Computed values

| Formula | Space group | Case | Functional | Remark | Hole effective mass (harmonic mean over directions) [m_0] |
|---|---|---|---|---|---|
| Zn$_2$HgS$_3$ | P3m1 | - | DFT (PBEsol) | - | 0.335 |
| indium(II) selenide (InSe) | - | sheet, +1% biaxial strain in its plane | DFT (LDA) | doubtful | 3.114 |
| magnesia (MgO) | - | - | DFT (r2SCAN) | - | 0.895 |
| ordered In$_{0.75}$Ga$_{0.25}$N | R$\bar{3}$m | - | DFT (PBEsol) | doubtful | 0.600 |